DFT results

DFT (r2SCAN) run on La3AlS6 (Pnn2) finished: total magnetic moment = 0.00 μB/formula unit
DFT (r2SCAN) run on rhombohedral LaFe6Co6B6 (R-3m, rhombohedral) finished: total magnetic moment = 19.01 μB/formula unit
r2SCAN+U run on CrO(OH) (Pmn21) finished: total magnetic moment = 0.00 μB/formula unit
HSE06+D3(BJ) run on orthorhombic plutonium(III) iodide (Cmcm, orthorhombic) finished: total magnetic moment = 5.0 μB/formula unit
HSEsol run on cubic ZnSb2Te4 (Fd-3m, cubic) finished: total magnetic moment = 0.00 μB/formula unit
r2SCAN+U run on trigonal Ba3Fe3TaSi2O14 (P321, trigonal) (remark: the magnetic order is undecided) finished: total magnetic moment = 5.00 μB/formula unit
DFT (r2SCAN) run on CaAu2 (Imma) finished: total magnetic moment = 0.00 μB/formula unit
DFT (r2SCAN) run on trigonal LiBaLuF6 (P312, trigonal) finished: total magnetic moment = 0.00 μB/formula unit
PW91 run on hexagonal manganese monosulfide (P63/mmc, hexagonal) finished: total magnetic moment = 0.00 μB/formula unit
MS-PBEl run on orthorhombic FeNi2Pt4 (Immm, orthorhombic) (remark: another spin order may be lower) finished: total magnetic moment = 6.24 μB/formula unit
optB88-vdW run on tetragonal SrMnGe (P4/nmm, tetragonal) (remark: other calculations of this phase find no net moment) finished: total magnetic moment = 2.11 μB/formula unit
DFT (r2SCAN) run on rhombohedral Ba3Rh2O9 (R-3c, rhombohedral) finished: total magnetic moment = 0.00 μB/formula unit
DFT (r2SCAN) run on cubic Hf2Ta6C7 (P4332, cubic) finished: total magnetic moment = 0.00 μB/formula unit
DFT (r2SCAN) run on trigonal Pt2Co5Ni3 (P3m1, trigonal) (remark: another spin order may be lower) finished: total magnetic moment = 11.99 μB/formula unit
PBE+U run on rhombohedral SrNi2HfO6 (R-3c, rhombohedral) (remark: another spin order may be lower) finished: total magnetic moment = 2.0 μB/formula unit
r2SCAN+U run on monoclinic Rb3PuBr6 (P21/c, monoclinic) finished: total magnetic moment = 5.0 μB/formula unit
DFT (r2SCAN) run on orthorhombic ScZr3Ni2 (Cmmm, orthorhombic) (remark: the magnetic order is undecided) finished: total magnetic moment = 0.30 μB/formula unit